DFT (r2SCAN) predicts that the (11-20) surface of SiP2O7 (silicon pyrophosphate) (No. 176) has a specific surface energy of 1.00 J/m2. DFT (r2SCAN) predicts that the (001) surface of Ba3Nb4O12 (P4/mmm) has a specific surface energy of 1.04 J/m2. r²SCAN+rVV10 gives the (401) surface of InSbTe (No. 62) a specific surface energy of 0.51 J/m2. r²SCAN+rVV10 gives the (203) surface of MgTiIn2 (P4/mmm) a specific surface energy of 0.99 J/m2. DFT (r2SCAN) gives the (10-10) surface of hexagonal zirconium monoxide (7.6 Å slab) a specific surface energy of 2.43 J/m2. DFT (r2SCAN) predicts that the (11-2) surface of Ni7Co3 (No. 12) (terminated by Ni7Co3 over Ni7Co3) has a specific surface energy of 2.18 J/m2. r²SCAN+rVV10 predicts that the (133) surface of SiI2Br (No. 12) has a specific surface energy of 0.12 J/m2. DFT (r2SCAN) predicts that the (010) surface of Fe4Lu3TbSi8 (No. 6) (NSP calculation) has a specific surface energy of 1.72 J/m2. SevenNet-0 (machine-learned potential) predicts that the (10-11) surface of Mo3N2 (No. 166) (9.8 Å slab) has a specific surface energy of 1.46 J/m2. DFT (r2SCAN) gives the (111) surface of LiRh2Al (Fm-3m) a specific surface energy of 2.00 J/m2. DFT (r2SCAN) gives the (10-11) surface of Dy15AsO24 (No. 146) a specific surface energy of 1.17 J/m2. r²SCAN+rVV10 predicts that the (114) surface of Pt7YSi2 (No. 139) has a specific surface energy of 2.11 J/m2.